Simulation summary

Calculations on orthorhombic MnSr2S3 (Pnma) (at 300 K) with r²SCAN yield a median mean free path of heat carriers of 21 nm, a median speed of heat-carrying phonons of 2.5 km s⁻¹ and a median relaxation time of heat-carrying phonons of 7.1 ps.
Calculations on Li6UO6 (R-3m) (at 600 K) with r²SCAN yield a median mean free path of heat carriers of 18 nm, a median speed of heat-carrying phonons of 3.2 km s⁻¹ and a median relaxation time of heat-carrying phonons of 5.8 ps.